Computed values

| Compound | Symmetry | Theory | Result |
|---|---|---|---|
| Ca-Pt-Zn-Ga compound Ca₂Pt₄ZnGa₃ | P4̄m2 | r2SCAN | electric field gradient V_zz at Ca 1.49 ×10²¹ V/m²; η of the EFG at Ca 0.22; magnitude of the Ca quadrupole coupling constant 1.47 MHz; highest Ca NQR frequency 0.314 MHz; electric field gradient V_zz at Zn -0.07 ×10²¹ V/m²; η of the EFG at Zn 0.00 |
| Ti₃PdPt₂ZnIn₂ | Amm2 | r2SCAN | electric field gradient V_zz at Pd -1.45 ×10²¹ V/m²; magnitude of the Pd quadrupole coupling constant 23.2 MHz; highest Pd NQR frequency 6.60 MHz; electric field gradient V_zz at Zn 3.66 ×10²¹ V/m²; η of the EFG at Zn 0.57 |